Simulation summary

According to HSE06 hybrid DFT, RbCd3ZnPAs2 (#25) has a cell volume (Z = 1) of 206.4 Å³.
According to r²SCAN+rVV10, Ti2MnSe6 (#12) has a unit cell volume (Z = 2) of 393.6 Å³ and a volume per atom of 21.87 Å³.
According to DFT (PBEsol), VMo2P3 (#155) has a unit cell volume (hexagonal axes, 18 atoms) of 247.8 Å³ and a volume per atom of 13.77 Å³.
At the optB88-vdW level, TaMo3S8 (#187) shows a volume of the conventional unit cell (Z = 1) of 225.7 Å³ and a volume per atom of 18.81 Å³.
At the DFT (PBEsol) level, B5AlN6 (#156) shows a volume of the conventional unit cell (Z = 1) of 79.20 Å³.
At the DFT-LDA level, Mg2Sb2Se3SI2 (#8) shows a volume of the conventional unit cell (Z = 2) of 506.3 Å³.
At the DFT (PBEsol) level, Tl2PbI3Cl (#8) shows a unit cell volume (Z = 2) of 584.7 Å³ and a volume per atom of 41.77 Å³.
At the r²SCAN+U+rVV10 level, MnNpCl5 (#15) shows a unit cell volume (28 atoms) of 867.4 Å³ and a volume per atom of 30.98 Å³.